{"compound": "Ag2HgGeSe4", "space_group": "I-42m, tetragonal", "method": "r2SCAN+rVV10", "mean Bader charge (Ag) [e]": 0.33, "mean Bader charge (Hg) [e]": 0.45, "mean Bader charge (Ge) [e]": 1.03, "mean Bader charge (Se) [e]": -0.53}
{"compound": "Im-3m W(110) on Pm-3m LaAlO3(110)", "method": "r2SCAN+rVV10", "remark": "this method failed a lab check: work of separation", "work of separation [J/m²]": 1.92}
{"compound": "wurtzite GaN", "space_group": "P63mc", "system": "interstitial N", "method": "HSE06", "zero phonon line (hole capture at charge 0) [eV]": 2.00, "relaxation energy (hole capture at charge 0) [eV]": 1.00, "mean phonon energy (hole capture at charge 0) [meV]": 94, "classical barrier to nonradiative capture (hole capture at charge 0) [eV]": 0.25, "emission peak if radiative (hole capture at charge 0) [eV]": 0.99, "emission width at 300 K (hole capture at charge 0) [eV]": 0.74}
{"compound": "CaTi(PO4)2", "space_group": "C2/m, monoclinic", "system": "p-type transport", "method": "HSE06 with spin–orbit coupling", "Seebeck coefficient at 300 K (doping 1e+18 per cm³) [μV/K]": 725, "Seebeck coefficient at 300 K (doping 1e+19 per cm³) [μV/K]": 526, "Seebeck coefficient at 300 K (doping 1e+20 per cm³) [μV/K]": 328, "Seebeck coefficient at 300 K (doping 1e+21 per cm³) [μV/K]": 135}
{"compound": "LaAuSn", "space_group": "P6_3mc, hexagonal", "method": "r2SCAN", "percent change of axes for 1 percent of volume (a)": 0.11, "percent change of axes for 1 percent of volume (c)": 0.79}
{"compound": "LaYAuZn", "space_group": "P4mm", "method": "r2SCAN", "shear modulus [GPa]": 28.1, "Young's modulus [GPa]": 74.0, "Poisson ratio": 0.32, "density [g/cm³]": 8.25, "hydrostatic bulk modulus [GPa]": 67.9, "universal anisotropy index": 0.20}
{"compound": "Cu3AsSeS3", "space_group": "Cm, monoclinic", "method": "r2SCAN with spin–orbit coupling", "remark": "The undoped crystal's own electrons and holes change the coefficient by 10 μV/K or more up to 10²⁰ per cm³ at 300 K, up to 10²¹ at 600 K and up to 10²¹ at 900 K, and the second set's often at heavier doping and lower temperature too. Those values hang on the overlap, and on giving electrons and holes the same relaxation time. r2SCAN can close a real gap. HSE06 gives these bands a gap of 0.39 eV", "undoped conductivity over relaxation time (300 K) [×10¹⁸ per Ω m s]": 13, "undoped conductivity over relaxation time (600 K) [×10¹⁸ per Ω m s]": 18, "undoped conductivity over relaxation time (900 K) [×10¹⁸ per Ω m s]": 24}
{"compound": "Sc2Mn2Ni3Rh", "space_group": "Fmmm, orthorhombic", "method": "PBEsol", "density of states within about 0.4 eV of the Fermi level [states/eV per atom]": 0.570, "spin polarisation near the Fermi level [%]": -50.43, "shear modulus (Hill average) [GPa]": 63.22, "Young's modulus (Hill average) [GPa]": 166.2, "highest zone-centre vibration of the computed cell [cm⁻¹]": 298.1, "largest spin moment on one atom [μB]": 3.560}
{"compound": "La2PdAl10", "space_group": "I4/mmm, tetragonal", "method": "r2SCAN", "field gradient Vzz (La) [×10²¹ V/m²]": 5.47, "field gradient's asymmetry (La)": 0.00, "quadrupole coupling size (La) [MHz]": 27.2, "highest NQR line (La) [MHz]": 5.83, "field gradient Vzz (Pd) [×10²¹ V/m²]": 3.69, "field gradient's asymmetry (Pd)": 0.00}
{"compound": "KInRuH6", "space_group": "P312, trigonal", "method": "LDA", "formation energy [eV per atom]": -0.3}
{"compound": "Ca2Mg2As2O", "space_group": "I4/mmm", "method": "r2SCAN with spin–orbit coupling", "undoped conductivity over relaxation time (a, 900 K) [×10¹⁸ per Ω m s]": 0.0028, "undoped conductivity over relaxation time (c, 900 K) [×10¹⁸ per Ω m s]": 0.00035}
{"compound": "Y9Al3O2", "space_group": "P-3m1, trigonal", "method": "r2SCAN", "magnetisation [T]": 0.10, "spin polarisation at Fermi level [%]": 15}
{"compound": "AlGeAsO6", "space_group": "P4_2nm, tetragonal", "method": "r2SCAN+rVV10", "volume [Å³ per atom]": 9}
{"compound": "scheelite calcium tungstate", "system": "biaxially strained by +3% in the (100) plane", "method": "LMBJ", "mean electron effective mass [electron masses]": 4.50}
{"compound": "ZnSiAsP", "space_group": "Cc, monoclinic", "method": "r2SCAN", "refractive indices for light polarised (along b)": 3.188, "refractive indices for light polarised (at θ = 66° from z and φ = 0° from x)": 3.188, "refractive indices for light polarised (at θ = 24° from z and φ = 180° from x)": 3.212}
{"compound": "V4Cd5O12", "space_group": "C2/c, monoclinic", "system": "at the lattice parameters of V4Mn5O12", "method": "r2SCAN+rVV10", "largest spin moment on one atom [μB]": 1.539}